Simulation summary

TaMo$_7$ in P4/mmm; EAM (force field); unit-cell volume: 126.8 Å³; number of formula units Z: 1
Fe$_3$GaGe$_2$ in P6/mmm; r2SCAN; unit-cell volume: 87.18 Å³; number of atoms in the cell: 6
Pb3SnHgTe5 in R3m; PBEsol; unit-cell volume (hexagonal axes): 948.5 Å³; number of atoms in the cell: 30; volume per atom: 31.62 Å³
Na2ZnSiO4 in Pc; HSE06; unit-cell volume (Z = 2): 201.8 Å³
Cs$_2$SrMg$_2$S$_4$ in C2/m; SevenNet-l3i5 (machine-learned potential); unit-cell volume: 553.2 Å³; number of formula units Z: 2; volume per atom: 30.74 Å³
RbMn4O8 in C2/m; r2SCAN+U; unit-cell volume (26 atoms): 286.5 Å³
RbAgSiH6 in P312; LDA; unit-cell volume: 115.9 Å³; number of formula units Z: 1
Al$_2$Ti$_2$O$_7$ in C2/c; PET-MAD-S 1.6 (machine-learned potential); unit-cell volume: 529.3 Å³; number of formula units Z: 4